{"compound": "Ca2AlSi3", "space_group": "Imm2", "method": "DFT-r2SCAN", "elastic modulus c11 [GPa]": 53.2, "elastic modulus c12 [GPa]": 46.6, "elastic modulus c13 [GPa]": 47.1, "elastic modulus c22 [GPa]": 119, "elastic modulus c23 [GPa]": 34.5, "elastic modulus c33 [GPa]": 177}